Simulation summary

With GGA-PBEsol, we obtain for Sc4GeBiTe2 [P2/m] a cell volume (8 atoms) of 191.5 Å³.
Calculations on BiLa3Te3 [P213] with r²SCAN+rVV10 yield a cell volume V of 914.2 Å³ and a number of atoms in the cell of 28.
With r²SCAN, we obtain for Al4KRb3F16 [P-4] a unit cell volume of 398.2 Å³, a number of formula units Z of 1 and a volume per atom of 16.59 Å³.
With GGA-PBEsol, we obtain for CdPt5P [P4/mmm] a unit-cell volume of 108.1 Å³ and a number of atoms in the cell of 7.
Calculations on PbTl15Au31NiSb2As2P28 [Pm] with LDA yield a unit cell volume of 1646 Å³, a number of atoms in the cell of 80 and a volume per atom of 20.57 Å³.
Calculations on L10 IrTa with HSE yield a volume of the conventional unit cell of 31.45 Å³ and a number of atoms in the cell of 2.
With GGA-PBEsol, we obtain for Y3Cu4Ge4 [Immm] a unit-cell volume of 374.7 Å³ and a number of atoms in the cell of 22.
With r²SCAN, we obtain for pyrochlore manganese pyroantimonate a volume of the unit cell (88 atoms) of 1050 Å³.
With GGA-PBEsol, we obtain for Na3OCl [Pm-3m] a unit cell volume of 90.06 Å³, a number of formula units Z of 1 and a volume per atom of 18.01 Å³.
With r²SCAN, we obtain for Ti6O7 [C2/m] a unit-cell volume of 276.9 Å³ and a number of formula units Z of 2.
Calculations on rock-salt YAs [Fm-3m] with r²SCAN+rVV10 yield a unit-cell volume of 195.6 Å³ and a number of atoms in the cell of 8.
Calculations on ZnSb2O6 [P42/mnm] with r²SCAN+D3 yield a cell volume V of 202.0 Å³ and a number of formula units Z of 2.
With r²SCAN, we obtain for Na2KP [Fm-3m] a unit cell volume of 368.8 Å³ and a number of formula units Z of 4.
With r²SCAN+U, we obtain for LiW6CCl18 [P1] a unit cell volume of 1286 Å³ and a number of formula units Z of 2.
Calculations on Y10Si3Se7 [C2/m] with r²SCAN yield a unit cell volume (40 atoms) of 976.0 Å³.
With r²SCAN, we obtain for AlOs3Tc4 [C2/m] a cell volume of 2243 Å³, a number of formula units Z of 20 and a volume per atom of 14.02 Å³.